1. BeZrSe (P-3m1, #164): GGA-PBEsol unit cell volume 110.6 Å³, number of formula units Z 2
2. HfZr2TiS6O2 (C2): GGA-PBEsol unit cell volume (24 atoms) 511.6 Å³
3. Y4S4TeSe (C2/m, #12): r²SCAN unit cell volume 579.9 Å³, number of formula units Z 2
4. CeSCl (P2_1/c, #14): r2SCAN+rVV10 unit cell volume 330.5 Å³, number of formula units Z 4
5. TmAl2Ge2 (P-3m1, #164): r²SCAN unit cell volume (Z = 1) 100.8 Å³
6. ZrCl4 (P2/c): optB88-vdW unit cell volume 269.1 Å³, number of formula units Z 2
7. Gd15Cu16ScO48 (R3, #146): HSE unit cell volume (hexagonal axes, Z = 3) 2599 Å³
8. Cs6Au2I3Cl (C2/m): r2SCAN+rVV10 unit cell volume 1198 Å³, number of atoms in the cell 24
9. Pt3Se2 (C2/m, #12): r2SCAN+rVV10 unit cell volume (Z = 30) 2768 Å³
10. Sr2Mg2Pd2Sn3Ge (C2, #5): HISS unit cell volume 479.1 Å³, number of formula units Z 2, volume per atom 23.96 Å³
11. NaCaNi2N2 (P-4m2, #115): r²SCAN unit cell volume (Z = 1) 86.28 Å³, volume per atom 14.38 Å³
12. LiAgN2O4 (Cm, #8): PBE+D3(BJ) unit cell volume 191.4 Å³, number of atoms in the cell 16
13. YNi2Ge2 (I4/mmm, #139): WC unit cell volume 157.0 Å³, number of formula units Z 2
14. CsCl-type CoFe: GGA-PBEsol unit cell volume (2 atoms) 22.21 Å³
15. ScTaGe4 (F222, #22): GGA-PBE unit cell volume 412.2 Å³, number of atoms in the cell 24, volume per atom 17.18 Å³
16. MgHgSeTe (R3m): GGA-PBE unit cell volume (hexagonal axes) 382.4 Å³, number of formula units Z 3